First-principles data

| compound | space group | functional | result |
|---|---|---|---|
| SnPt<sub>3</sub>S<sub>8</sub> | #12 | PET-MAD-S 1.6+D3(BJ) (machine-learned potential) | unit cell volume (Z = 2) 471.7 Å³ |
| Al4HfC4 | P-3m1 | PBE | cell volume 212.6 Å³; number of formula units Z 2 |
| SbS | P63/mmc | SevenNet-0 (machine-learned potential) | cell volume 91.42 Å³; number of atoms in the cell 4 |
| Ag<sub>2</sub>Ir<sub>5</sub> | #139 | HSE06 | unit cell volume 208.8 Å³; number of formula units Z 2 |
| Sr2CuCrO3S | P4/nmm | r²SCAN+rVV10 | volume of the conventional unit cell 230.4 Å³; number of atoms in the cell 16 |
| TiCd | #129 | LAK | conventional cell volume 80.27 Å³; number of formula units Z 2 |
| SrPdZnGe2 | I-4m2 | r2SCAN | conventional cell volume (Z = 2) 197.8 Å³ |
| Ta<sub>4</sub>PtAl<sub>11</sub> | #21 | LDA | conventional cell volume (Z = 2) 489.7 Å³; volume per atom 15.30 Å³ |
| KScBi2O6 | R3 | HSE06 | volume of the conventional unit cell (hexagonal axes, Z = 3) 449.1 Å³ |
| rock-salt zinc(II) sulfide | #225 | r2SCAN | unit cell volume (8 atoms) 129.8 Å³ |
| SrGaSn<sub>5</sub> | #36 | r2SCAN | unit-cell volume (Z = 8) 1692 Å³ |
| YBiS3 | Pnma | HSE06+D3 | cell volume V 439.8 Å³; number of formula units Z 4 |
| Cu4CdZnSn2S8 | P-42m | r2SCAN | conventional cell volume 328.2 Å³; number of atoms in the cell 16; volume per atom 20.51 Å³ |
| TlAgGa2Al8S16 | I-4m2 | HSE06 | cell volume V (56 atoms) 1319 Å³; volume per atom 23.56 Å³ |
| calcium pyrovanadate (Ca<sub>2</sub>V<sub>2</sub>O<sub>7</sub>) | #2 | r2SCAN | unit cell volume (22 atoms) 289.1 Å³ |
| Mg<sub>8</sub>Hg<sub>4</sub>CdZn<sub>3</sub>S<sub>16</sub> | #119 | r²SCANh | unit cell volume 1463 Å³; number of atoms in the cell 64 |